Computed values

* Br1 P1 Sn1 (space group P3m1): optB88-vdW unit cell volume (3 atoms) 81.84 Å³
* Al3 In1 P2 Sb2 (space group Pmm2): r2SCAN meta-GGA cell volume V 207.4 Å³, number of formula units Z 1, volume per atom 25.92 Å³
* Ni2 P2 Y1 (space group I4/mmm): r2SCAN meta-GGA conventional cell volume (10 atoms) 139.2 Å³
* Cd1 O5 Sr4 (space group C2/m): SevenNet-l3i5 (machine-learned potential) cell volume V (20 atoms) 336.5 Å³, volume per atom 16.82 Å³
* Al1 Ti1 (space group Pnma): r2SCAN meta-GGA unit cell volume (Z = 4) 128.4 Å³
* C₁₂H₂F₈N₂ (space group P2₁/c): r²SCAN+rVV10 cell volume V (Z = 2) 521.8 Å³, volume per atom 10.87 Å³
* As1 Li8 N7 Zr4 (space group P3m1): r2SCAN meta-GGA unit-cell volume 226.8 Å³, number of atoms in the cell 20
* Mg3 N9 Ti4 V2 (space group I4₁/a): r2SCAN meta-GGA unit-cell volume (Z = 8) 1365 Å³
* C1 Hf2 N1 (space group P4/mmm): PET-OMAD-S (machine-learned potential) conventional cell volume (4 atoms) 47.15 Å³
* Sr3Zr2NbN6 (space group C2/m): r²SCAN+rVV10 volume of the conventional unit cell (Z = 2) 335.0 Å³
* Au2 Ba1 Sn2 (space group I4/mmm): r2SCAN meta-GGA volume of the unit cell 265.4 Å³, number of atoms in the cell 10
* Ga2SnTe4 (space group C2/m): HSE06 hybrid DFT (remark: doubtful: this method may have relaxed the cell to another structure than the given one) unit cell volume (14 atoms) 475.2 Å³
* F6 Sn1 Ti1 (space group P2/c): r²SCAN+rVV10 volume of the unit cell (Z = 2) 245.8 Å³
* SrCaCo4As4 (space group C2/m): DFT (PBEsol) conventional cell volume 330.0 Å³, number of atoms in the cell 20
* HfMo2N3 (space group Cm): r2SCAN meta-GGA unit cell volume (Z = 4) 255.1 Å³
* B2 N1 P1 (space group P3m1): DFT (PBEsol) cell volume (4 atoms) 34.75 Å³